First-principles data

## orthorhombic Cu1 Hg2 In1 S4 in Pmn2_1, orthorhombic
HSE06 + SOC results
undoped conductivity over relaxation time (600 K): 0.0040 ×10¹⁸ per Ω m s
undoped conductivity over relaxation time (900 K): 0.079 ×10¹⁸ per Ω m s

## orthorhombic AgInSe2 (silver indium selenide) in Pna2_1, orthorhombic
r2SCAN + SOC results
remark: The undoped crystal's own electrons and holes change the coefficient by 10 μV/K or more up to 10¹⁸ per cm³ at 600 K and up to 10¹⁹ at 900 K, and the second set's often at heavier doping and lower temperature too. Those values, of which some even have their sign reversed, hang on the gap, and on giving electrons and holes the same relaxation time. r2SCAN usually makes a gap too narrow. HSE06 gives these bands a gap of 0.99 eV
undoped conductivity over relaxation time (c, 300 K): 0.00011 ×10¹⁸ per Ω m s
undoped conductivity over relaxation time (c, 600 K): 0.036 ×10¹⁸ per Ω m s
undoped conductivity over relaxation time (c, 900 K): 0.31 ×10¹⁸ per Ω m s

## hexagonal WH (tungsten monohydride) in P6_3/mmc, hexagonal
r2SCAN + SOC results
remark: The undoped crystal's own electrons and holes change the coefficient by 10 μV/K or more up to 10²¹ per cm³ at 300 K, up to 10²¹ at 600 K and up to 10²¹ at 900 K, and the second set's often at heavier doping and lower temperature too. Those values hang on the overlap, and on giving electrons and holes the same relaxation time. r2SCAN can close a real gap
undoped conductivity over relaxation time (300 K): 370 ×10¹⁸ per Ω m s
undoped conductivity over relaxation time (600 K): 380 ×10¹⁸ per Ω m s
undoped conductivity over relaxation time (900 K): 390 ×10¹⁸ per Ω m s

## tetragonal Bi1 In1 Ni2 Zr2 in I-42d, tetragonal
HSE06 + SOC results
undoped conductivity over relaxation time (a, 300 K): 0.00028 ×10¹⁸ per Ω m s
undoped conductivity over relaxation time (a, 600 K): 0.10 ×10¹⁸ per Ω m s
undoped conductivity over relaxation time (a, 900 K): 0.97 ×10¹⁸ per Ω m s
undoped conductivity over relaxation time (c, 300 K): 0.00024 ×10¹⁸ per Ω m s
undoped conductivity over relaxation time (c, 600 K): 0.098 ×10¹⁸ per Ω m s
undoped conductivity over relaxation time (c, 900 K): 0.88 ×10¹⁸ per Ω m s

## trigonal As1 Ga1 Ge1 Se1 in P3m1, trigonal
HSE06 + SOC results
undoped conductivity over relaxation time (600 K): 0.00018 ×10¹⁸ per Ω m s
undoped conductivity over relaxation time (900 K): 0.012 ×10¹⁸ per Ω m s

## monoclinic ordered SnTe0.25S0.75 in Pm, monoclinic
r2SCAN + SOC results
remark: The undoped crystal's own electrons and holes change the coefficient by 10 μV/K or more up to 10¹⁸ per cm³ at 600 K and up to 10¹⁹ at 900 K, and the second set's often at heavier doping and lower temperature too. Those values hang on the gap, and on giving electrons and holes the same relaxation time. r2SCAN usually makes a gap too narrow. HSE06 gives these bands a gap of 0.66 eV
undoped conductivity over relaxation time (best conducting, 300 K): 7.2e-05 ×10¹⁸ per Ω m s
undoped conductivity over relaxation time (best conducting, 600 K): 0.046 ×10¹⁸ per Ω m s
undoped conductivity over relaxation time (best conducting, 900 K): 0.50 ×10¹⁸ per Ω m s
undoped conductivity over relaxation time (second, 300 K): 6.5e-05 ×10¹⁸ per Ω m s
undoped conductivity over relaxation time (second, 600 K): 0.037 ×10¹⁸ per Ω m s
undoped conductivity over relaxation time (second, 900 K): 0.37 ×10¹⁸ per Ω m s

## orthorhombic As4 Cd2 Ge1 in Pnma, orthorhombic
r2SCAN + SOC results
remark: The undoped crystal's own electrons and holes change the coefficient by 10 μV/K or more up to 10¹⁸ per cm³ at 600 K and up to 10¹⁹ at 900 K, and the second set's often at heavier doping and lower temperature too. Those values, of which some even have their sign reversed, hang on the gap, and on giving electrons and holes the same relaxation time. r2SCAN usually makes a gap too narrow. HSE06 gives these bands a gap of 0.66 eV
undoped conductivity over relaxation time (a, 300 K): 0.00041 ×10¹⁸ per Ω m s
undoped conductivity over relaxation time (a, 600 K): 0.052 ×10¹⁸ per Ω m s
undoped conductivity over relaxation time (a, 900 K): 0.39 ×10¹⁸ per Ω m s
undoped conductivity over relaxation time (b, 300 K): 0.00074 ×10¹⁸ per Ω m s
undoped conductivity over relaxation time (b, 600 K): 0.092 ×10¹⁸ per Ω m s
undoped conductivity over relaxation time (b, 900 K): 0.66 ×10¹⁸ per Ω m s

## tetragonal Ge2 Mg1 Y2 in P4/mbm, tetragonal
HSE06 + SOC results
undoped conductivity over relaxation time (a, 300 K): 120 ×10¹⁸ per Ω m s
undoped conductivity over relaxation time (a, 600 K): 120 ×10¹⁸ per Ω m s
undoped conductivity over relaxation time (a, 900 K): 120 ×10¹⁸ per Ω m s
undoped conductivity over relaxation time (c, 300 K): 230 ×10¹⁸ per Ω m s
undoped conductivity over relaxation time (c, 600 K): 230 ×10¹⁸ per Ω m s
undoped conductivity over relaxation time (c, 900 K): 230 ×10¹⁸ per Ω m s